Calculated properties

* Sb3AlSe2S2Te2 (No. 8): rVV10 unit-cell volume (Z = 2) 574.2 Å³
* Rb6TlAlO6 (No. 8): PBE volume of the conventional unit cell 622.5 Å³, number of formula units Z 2
* Ca4PBiO (No. 107): mBEEF conventional cell volume 349.9 Å³, number of formula units Z 2
* K3NaMg2Cl8 (P-3m1): r²SCAN+rVV10 cell volume V 394.5 Å³, number of formula units Z 1
* Mg2Sn5 (I-4m2): r2SCAN cell volume V 446.0 Å³, number of formula units Z 2, volume per atom 31.86 Å³
* tiemannite (HgSe): PET-OMATPES (a learned potential that was trained on r²SCAN), at its own relaxed structure and not DFT's volume of the unit cell (8 atoms) 237.4 Å³
* Sc2NiIn2Sn4 (No. 65): r2SCAN unit-cell volume 399.2 Å³, number of atoms in the cell 18
* La5P4Sb (No. 12): r2SCAN conventional cell volume 587.1 Å³, number of formula units Z 2
* Ta4AlC3 MAX phase: r²SCAN+D3 unit cell volume (Z = 2) 202.2 Å³
* anti-K2NiF4-type Ca4P2O: MACE-MPA-0 (machine-learned potential) unit-cell volume (14 atoms) 311.2 Å³
* BiP9 (P21/m): HSE06 unit cell volume 538.2 Å³, number of atoms in the cell 20
* Na3MnV2Se6 (C2/m): r2SCAN cell volume V (24 atoms) 503.5 Å³
* MgHg2Zn5Se8 (P3m1): r2SCAN unit-cell volume 396.1 Å³, number of atoms in the cell 16, volume per atom 24.76 Å³
* LaCuAuAg (No. 160): HSE06 cell volume (hexagonal axes) 264.8 Å³, number of atoms in the cell 12, volume per atom 22.07 Å³
* MnS (Cmc21): r2SCAN cell volume V 171.3 Å³, number of formula units Z 4, volume per atom 21.41 Å³
* Sr5CaSi2O10 (No. 103): HSE06 unit cell volume 537.8 Å³, number of formula units Z 2
* NbW2Mo8 (C2/m): r2SCAN unit cell volume (22 atoms) 349.2 Å³
* Pd3CuZn5 (No. 162): r2SCAN unit cell volume 246.2 Å³, number of formula units Z 2
* Li3Ag3Mn2Cl10 (No. 12): r²SCAN+U+rVV10 volume of the conventional unit cell (Z = 2) 745.2 Å³
* Y2NiGa3 (Pmm2): r2SCAN unit cell volume 116.8 Å³, number of formula units Z 1, volume per atom 19.47 Å³
* BeMn(OH)4 (No. 4): PBE unit cell volume 191.8 Å³, number of atoms in the cell 20
* Nb (Pm-3n): r2SCAN unit cell volume (8 atoms) 147.8 Å³, volume per atom 18.47 Å³
* rocksalt SnTe (No. 225): r2SCAN unit cell volume (Z = 4) 259.2 Å³
* ZnSc2SnN4 (No. 82): r²SCAN+D3(BJ) conventional cell volume (Z = 2) 221.1 Å³